Computed values

Crystal & Space group & Theory & Remark & Magnetic moment [μB per formula unit] \\
\hline
CNNb2 & I4_1/amd & DFT-r2SCAN & - & 0.00 \\
Fe5Ir7 & Cmmm & DFT-PBEsol & not the ground state & 8.35 \\
Ge3Sn7 & P1 & DFT-r2SCAN & - & 0.00 \\
ErAuSn & P63mc & DFT-r2SCAN & other calculations of this phase find no net moment & 2.86 \\
BaF2O3W & Pmn2_1 & DFT-HSE06 & - & 0.00 \\
Cr2PPtW & P4/mmm & r2SCAN+SOC & - & 0.00 \\
double perovskite FeMoO6Pb2 & - & mBEEF & - & 4.0 \\
Fe2PdRh & P4/mmm & DFT-PBEsol & not the ground state & 6.63 \\
Al4Co5 & I4/mmm & rSCAN & - & 7.23 \\
AsNa3S3 & R3c & DFT-PBE & - & 0.00 \\
Cr4InSe8 & F-43m & DFT-r2SCAN & - & 11.00 \\
W2VO6 & P42/mnm & DFT-HSE06 & other calculations of this phase find no net moment & 2.99 \\
ZrO2 & C2/c & DFT-r2SCAN & - & 0.00 \\
CuIn2NaS4 & I-4 & DFT-r2SCAN & - & 0.00 \\
K3FeTi7O17 & Cm & DFT-r2SCAN & another spin order may be lower & 5.01 \\
FePtTe4 & P2/m & DFT-PBEsol & other calculations of this phase find no net moment & 0.80 \\